DFT results

| compound | symmetry | functional | constant-volume heat capacity at 50 K [J/(mol K)] | constant-volume heat capacity at 100 K [J/(mol K)] | constant-volume heat capacity at 200 K [J/(mol K)] | constant-volume heat capacity at 298 K [J/(mol K)] | constant-volume heat capacity at 600 K [J/(mol K)] | constant-volume heat capacity at 1000 K [J/(mol K)] | lab value |
|---|---|---|---|---|---|---|---|---|---|
| SrZrTeO6 | P-31c | r²SCAN | 31.5 | 72.0 | 133.2 | 169.2 | 207.0 | 217.8 | - |
| NaCu2(SeO4)2(OH)2 | C2/m | r²SCAN | 61 | 136 | 231 | 289 | 366 | 393 | - |
| Pr3Si6N11 | P4bm | r²SCAN | 36 | 104 | 224 | 310 | 428 | 470 | - |
| Fe2(PO4)3 | R-3c | r²SCAN+U | 58 | 141 | 243 | 298 | 374 | 403 | - |
| Ba4HfRu3O12 | R-3m | r²SCAN | 92 | 200 | 338 | 406 | 470 | 488 | - |
| Zn3BeTe4 | I-42m | r²SCAN+rVV10 | 73.6 | 132.8 | 172.8 | 185.6 | 196.0 | 198.4 | - |
| Bi2MgHfO6 | P21/c | r²SCAN | 48 | 100 | 173 | 207 | 237 | 245 | - |
| Cs3B6H12Se4Br | P63mc | r²SCAN | 138 | 203 | 283 | 351 | 476 | 554 | - |
| alpha-Mg3Bi2 | P-3m1 | r²SCAN+rVV10 | 53.0 | 89.5 | 113.0 | 119.0 | 123.5 | 124.0 | - |
| SrSO4 | P21/c | r²SCAN | 23.4 | 52.8 | 81.6 | 100.2 | 129.0 | 141.0 | SrSO4 (Pnma): heat capacity = 107.8 J/(mol K) (298 K) |
| ordered Cd0.5Zn0.5S | Pmc21 | r²SCAN | 14.8 | 28.2 | 41.4 | 45.8 | 48.8 | 49.4 | - |
| Y3MnAlS7 | P63 | r²SCAN | 61 | 156 | 242 | 270 | 292 | 296 | - |
| CuIn5Se8 | F-43m | r²SCAN+rVV10 | 140 | 258 | 321 | 336 | 346 | 349 | - |
| BiSeCl | Pnma | r²SCAN+rVV10 | 32.7 | 56.7 | 69.3 | 72.3 | 74.1 | 74.7 | - |
| BaMg2S3 | Immm | r²SCAN | 35.4 | 81.6 | 123.6 | 136.8 | 146.4 | 148.2 | - |
| NiO2 | R-3m | r²SCAN+U+rVV10 | 3.3 | 10.8 | 31.8 | 48.0 | 66.3 | 71.7 | - |
| MgFeIrO6 | P-31c | r²SCAN+U | 17.1 | 56.7 | 127.8 | 167.4 | 207.0 | 217.8 | - |
| InMo3Te3 | P63/m | r²SCAN+rVV10 | 71.4 | 122.5 | 157.5 | 165.9 | 172.2 | 173.6 | - |
| BaPtH4 | Immm | r²SCAN | 34.2 | 46.8 | 62.4 | 77.4 | 108.6 | 128.4 | - |
| TaMnIrAl | F-43m | r²SCAN | 16.0 | 49.2 | 80.4 | 90.0 | 97.2 | 98.8 | - |
| MoRu3 | Pmm2 | r²SCAN | 18.8 | 58.8 | 86.4 | 93.6 | 98.0 | 99.2 | - |
| Fe5Ni4 | I4/mmm | r²SCAN | 36.0 | 117.0 | 186.3 | 206.1 | 219.6 | 222.3 | - |
| LiLuF4 | I41/a | r²SCAN | 19.2 | 53.4 | 103.2 | 124.8 | 142.8 | 147.0 | - |
| CuZn2GaSe4 | R3m | r²SCAN | 76.0 | 139.2 | 180.0 | 190.4 | 196.8 | 198.4 | - |
| PrOs2B2 | Fddd | r²SCAN | 30.0 | 58.5 | 86.0 | 101.0 | 117.0 | 122.0 | - |
| LuY3O6 | C2 | r²SCAN | 27 | 81 | 163 | 201 | 235 | 244 | - |
| HgIBr | Cmc21 | r²SCAN+rVV10 | 51.6 | 65.1 | 71.7 | 73.5 | 74.4 | 74.7 | - |
| Ba2MgF6 | P-3m1 | r²SCAN | 46.8 | 109.8 | 174.6 | 198.0 | 216.9 | 221.4 | - |
| AgScTe2 | P-421m | r²SCAN+rVV10 | 48.0 | 78.4 | 93.2 | 96.8 | 99.2 | 99.6 | - |
| Ag3Cr(NH3)6(CN)6·2H2O | P-1 | r²SCAN+rVV10 | 152 | 313 | 506 | 607 | 773 | 897 | - |
| BaUO4 | Pbcm | r²SCAN | 31.2 | 66.6 | 106.8 | 124.8 | 141.6 | 147.0 | heat capacity = 31.908 cal/(mol K) (298 K) |
| NiAl2S4 | P4122 | r²SCAN | 18.2 | 67.2 | 128.1 | 150.5 | 168.0 | 172.2 | - |